## MoGaO4F in No. 129, holes
r2SCAN with spin–orbit coupling results
highest power factor over relaxation time (with a coefficient of at least 100 microvolt per K, 300 K): 6.9 ×10¹⁰ W/(m K² s)

## SnBa2SbP in No. 11, electron carriers
HSE06 with spin–orbit coupling results
highest power factor over relaxation time (with a coefficient of at least 100 microvolt per K, 600 K): 8.5 ×10¹⁰ W/(m K² s)
highest power factor over relaxation time (with a coefficient of at least 100 microvolt per K, 900 K): 19 ×10¹⁰ W/(m K² s)